Cu4La [I4/mmm] by r²SCAN → lanthanum 5d density of states at the Fermi energy per eV per lanthanum atom 1.07, lanthanum 4f density of states at the Fermi energy per eV per lanthanum atom 0.096, copper 3d density of states at the Fermi energy per eV per copper atom 0.089
HfNi2Zr2 [P4/mbm] by r²SCAN → hafnium 5d density of states at the Fermi energy per eV per hafnium atom 1.25, zirconium 4d density of states at the Fermi energy per eV per zirconium atom 0.98, nickel 3d density of states at the Fermi energy per eV per nickel atom 0.41
Au6Ca2Ge [P-3m1] by r²SCAN → calcium 3d density of states at the Fermi energy per eV per calcium atom 0.28, gold 5d density of states at the Fermi energy per eV per gold atom 0.074, germanium 4s density of states at the Fermi energy per eV per germanium atom 0.11, germanium 4p density of states at the Fermi energy per eV per germanium atom 0.43
AuCu3Ti4 [P4mm] by r²SCAN → titanium 3d density of states at the Fermi energy per eV per titanium atom 0.68, copper 3d density of states at the Fermi energy per eV per copper atom 0.056, gold 5d density of states at the Fermi energy per eV per gold atom 0.047
Au3BiIn2 [Cmcm] by r²SCAN → gold 5d density of states at the Fermi energy per eV per gold atom 0.077, indium 5s density of states at the Fermi energy per eV per indium atom 0.11, indium 5p density of states at the Fermi energy per eV per indium atom 0.36, bismuth 6s density of states at the Fermi energy per eV per bismuth atom 0.033, bismuth 6p density of states at the Fermi energy per eV per bismuth atom 0.41
AuIn3La [I4mm] by r²SCAN → lanthanum 5d density of states at the Fermi energy per eV per lanthanum atom 0.51, lanthanum 4f density of states at the Fermi energy per eV per lanthanum atom 0.085, gold 5d density of states at the Fermi energy per eV per gold atom 0.047, indium 5s density of states at the Fermi energy per eV per indium atom 0.023, indium 5p density of states at the Fermi energy per eV per indium atom 0.20
CaSe8Zr4 [R-3m] by r2SCAN+rVV10 → calcium 3d density of states at the Fermi energy per eV per calcium atom 0.14, zirconium 4d density of states at the Fermi energy per eV per zirconium atom 0.87, selenium 4p density of states at the Fermi energy per eV per selenium atom 0.097
B2Co3Ta [Imma] by r²SCAN → tantalum 5d density of states at the Fermi energy per eV per tantalum atom 0.56, cobalt 3d density of states at the Fermi energy per eV per cobalt atom 0.62, boron 2p density of states at the Fermi energy per eV per boron atom 0.16
CaInSn4 [Cmmm] by r²SCAN → calcium 3d density of states at the Fermi energy per eV per calcium atom 0.32, indium 5s density of states at the Fermi energy per eV per indium atom 0.12, indium 5p density of states at the Fermi energy per eV per indium atom 0.33, tin 5s density of states at the Fermi energy per eV per tin atom 0.071, tin 5p density of states at the Fermi energy per eV per tin atom 0.42
AuBi2Pu [P4/nmm] by r2SCAN+rVV10 → plutonium 6d density of states at the Fermi energy per eV per plutonium atom 0.21, plutonium 5f density of states at the Fermi energy per eV per plutonium atom 1.56, gold 5d density of states at the Fermi energy per eV per gold atom 0.051, bismuth 6s density of states at the Fermi energy per eV per bismuth atom 0.018, bismuth 6p density of states at the Fermi energy per eV per bismuth atom 0.29
Hf3FeIr2 [Cmmm] by r²SCAN → hafnium 5d density of states at the Fermi energy per eV per hafnium atom 0.44, iron 3d density of states at the Fermi energy per eV per iron atom 0.40, iridium 5d density of states at the Fermi energy per eV per iridium atom 0.56
BaRh2Zn5 [Immm] by r²SCAN → barium 5d density of states at the Fermi energy per eV per barium atom 0.64, rhodium 4d density of states at the Fermi energy per eV per rhodium atom 0.44, zinc 3d density of states at the Fermi energy per eV per zinc atom 0.010
Pd15AuBi4 [P4/mmm] by r²SCAN → palladium 4d density of states at the Fermi energy per eV per palladium atom 0.23, gold 5d density of states at the Fermi energy per eV per gold atom 0.099, bismuth 6s density of states at the Fermi energy per eV per bismuth atom 0.030, bismuth 6p density of states at the Fermi energy per eV per bismuth atom 0.39
AlAuPdZn [P4mm] by r²SCAN → palladium 4d density of states at the Fermi energy per eV per palladium atom 0.17, gold 5d density of states at the Fermi energy per eV per gold atom 0.071, zinc 3d density of states at the Fermi energy per eV per zinc atom 0.006, aluminum 3p density of states at the Fermi energy per eV per aluminum atom 0.29
B2 AuLu by r²SCAN → lutetium 5d density of states at the Fermi energy per eV per lutetium atom 0.53, lutetium 4f density of states at the Fermi energy per eV per lutetium atom 0.001, gold 5d density of states at the Fermi energy per eV per gold atom 0.072
BrCu4Se3 [Pmn2_1] by r²SCAN → copper 3d density of states at the Fermi energy per eV per copper atom 0.51, selenium 4p density of states at the Fermi energy per eV per selenium atom 0.90, bromine 4p density of states at the Fermi energy per eV per bromine atom 0.21
GaIrMg [I2_12_12_1] by r²SCAN → iridium 5d density of states at the Fermi energy per eV per iridium atom 0.33, gallium 4s density of states at the Fermi energy per eV per gallium atom 0.027, gallium 4p density of states at the Fermi energy per eV per gallium atom 0.24
Ge2Rh2U [I4/mmm] by r²SCAN → uranium 6d density of states at the Fermi energy per eV per uranium atom 0.59, uranium 5f density of states at the Fermi energy per eV per uranium atom 0.90, rhodium 4d density of states at the Fermi energy per eV per rhodium atom 0.72, germanium 4s density of states at the Fermi energy per eV per germanium atom 0.016, germanium 4p density of states at the Fermi energy per eV per germanium atom 0.25
LaAg4In8 [I4/mmm] by r²SCAN → lanthanum 5d density of states at the Fermi energy per eV per lanthanum atom 0.69, lanthanum 4f density of states at the Fermi energy per eV per lanthanum atom 0.20, silver 4d density of states at the Fermi energy per eV per silver atom 0.054, indium 5s density of states at the Fermi energy per eV per indium atom 0.13, indium 5p density of states at the Fermi energy per eV per indium atom 0.26
Ag3Au2Zn8 [R-3m] by r²SCAN → silver 4d density of states at the Fermi energy per eV per silver atom 0.035, gold 5d density of states at the Fermi energy per eV per gold atom 0.054, zinc 3d density of states at the Fermi energy per eV per zinc atom 0.005
AuPd2Sn4 [R-3m] by r²SCAN → palladium 4d density of states at the Fermi energy per eV per palladium atom 0.19, gold 5d density of states at the Fermi energy per eV per gold atom 0.11, tin 5s density of states at the Fermi energy per eV per tin atom 0.079, tin 5p density of states at the Fermi energy per eV per tin atom 0.35
NbPd6Ti [P4/mmm] by r²SCAN → titanium 3d density of states at the Fermi energy per eV per titanium atom 2.18, niobium 4d density of states at the Fermi energy per eV per niobium atom 2.16, palladium 4d density of states at the Fermi energy per eV per palladium atom 0.22
GeHoIr [Pnma] by r²SCAN → holmium 5d density of states at the Fermi energy per eV per holmium atom 0.33, iridium 5d density of states at the Fermi energy per eV per iridium atom 0.30, germanium 4s density of states at the Fermi energy per eV per germanium atom 0.026, germanium 4p density of states at the Fermi energy per eV per germanium atom 0.20
As3BiCu4Sr2 [P-4m2] by r²SCAN → strontium 4d density of states at the Fermi energy per eV per strontium atom 0.14, copper 3d density of states at the Fermi energy per eV per copper atom 0.14, bismuth 6s density of states at the Fermi energy per eV per bismuth atom 0.027, bismuth 6p density of states at the Fermi energy per eV per bismuth atom 0.46, arsenic 4s density of states at the Fermi energy per eV per arsenic atom 0.028, arsenic 4p density of states at the Fermi energy per eV per arsenic atom 0.36
GaGeTi2 [P2_1/m] by r²SCAN → titanium 3d density of states at the Fermi energy per eV per titanium atom 0.88, gallium 4s density of states at the Fermi energy per eV per gallium atom 0.003, gallium 4p density of states at the Fermi energy per eV per gallium atom 0.083, germanium 4s density of states at the Fermi energy per eV per germanium atom 0.003, germanium 4p density of states at the Fermi energy per eV per germanium atom 0.052
Sc3Te [Pnma] by r²SCAN → scandium 3d density of states at the Fermi energy per eV per scandium atom 0.45, tellurium 5s density of states at the Fermi energy per eV per tellurium atom 0.003, tellurium 5p density of states at the Fermi energy per eV per tellurium atom 0.016
Y2Ni2Si3 [Cmcm] by r²SCAN → yttrium 4d density of states at the Fermi energy per eV per yttrium atom 0.46, nickel 3d density of states at the Fermi energy per eV per nickel atom 0.61, silicon 3p density of states at the Fermi energy per eV per silicon atom 0.25
Al20Ti2Yb [Fd-3m] by r²SCAN → ytterbium 5d density of states at the Fermi energy per eV per ytterbium atom 0.26, ytterbium 4f density of states at the Fermi energy per eV per ytterbium atom 0.59, titanium 3d density of states at the Fermi energy per eV per titanium atom 0.57, aluminum 3p density of states at the Fermi energy per eV per aluminum atom 0.21
MoNiRu2 [P4/mmm] by r²SCAN → molybdenum 4d density of states at the Fermi energy per eV per molybdenum atom 0.45, nickel 3d density of states at the Fermi energy per eV per nickel atom 0.38, ruthenium 4d density of states at the Fermi energy per eV per ruthenium atom 0.62
ThBiSb [P4/nmm] by r2SCAN+rVV10 → thorium 6d density of states at the Fermi energy per eV per thorium atom 0.17, thorium 5f density of states at the Fermi energy per eV per thorium atom 0.16, bismuth 6s density of states at the Fermi energy per eV per bismuth atom 0.033, bismuth 6p density of states at the Fermi energy per eV per bismuth atom 0.34, antimony 5s density of states at the Fermi energy per eV per antimony atom 0.004, antimony 5p density of states at the Fermi energy per eV per antimony atom 0.22
SrPd2As2 [P4/nmm] by r²SCAN → strontium 4d density of states at the Fermi energy per eV per strontium atom 0.34, palladium 4d density of states at the Fermi energy per eV per palladium atom 0.38, arsenic 4s density of states at the Fermi energy per eV per arsenic atom 0.047, arsenic 4p density of states at the Fermi energy per eV per arsenic atom 0.53
FrO6Os2 [Fd-3m] by r²SCAN → osmium 5d density of states at the Fermi energy per eV per osmium atom 0.61, oxygen 2p density of states at the Fermi energy per eV per oxygen atom 0.19